Calculated properties

Zn<sub>3</sub>Zr<sub>3</sub>C (Fd-3m, #227) by r2SCAN => energy above hull 0.0 meV/atom, cohesive energy 4.72 eV/atom, states at Fermi level 0.70 per eV per atom, unenhanced Sommerfeld coefficient 11.48 mJ/(mol K²), density 7.08 g/cm³
PtCd (P4/mmm) by r2SCAN => energy above hull 0.0 meV/atom, cohesive energy 3.78 eV/atom, states at Fermi level 0.26 per eV per atom, unenhanced Sommerfeld coefficient 1.20 mJ/(mol K²), density 15 g/cm³, formation energy with spin-orbit coupling -0.364 eV/atom